Computed values

r2SCAN+rVV10 with HSE06 band edges predicts that Cu2HgSnTe4 in I-42m has a p-type doping limit above the VBM of -0.06 eV and an n-type Fermi-level limit below the conduction band edge of -0.01 eV. r2SCAN with HSE06 band edges gives Si a p-type doping limit above the VBM of -1.36 eV and an n-type Fermi-level limit below the conduction band edge of -1.27 eV. r2SCAN with HSE06 band edges gives orthorhombic perovskite BiInO3 in Pna2_1, #33 a p-type doping limit above the VBM of 1.08 eV and an n-type Fermi-level limit below the conduction band edge of 1.37 eV. r2SCAN with HSE06 band edges predicts that AgIr(SO4)2 in C2/m (remark: only lower bounds) has a p-type doping limit above the VBM of -0.58 eV. r2SCAN with HSE06 band edges predicts that α-B in R-3m, #166 has a p-type doping limit above the VBM of -1.16 eV and an n-type Fermi-level limit below the conduction band edge of -0.46 eV. r2SCAN with HSE06 band edges predicts that AlN has a p-type doping limit above the VBM of 0.23 eV and an n-type Fermi-level limit below the conduction band edge of -0.21 eV. r2SCAN with HSE06 band edges predicts that monoclinic CoP2 in P2_1/c, #14 has a p-type doping limit above the VBM of -0.58 eV and an n-type Fermi-level limit below the conduction band edge of -0.81 eV.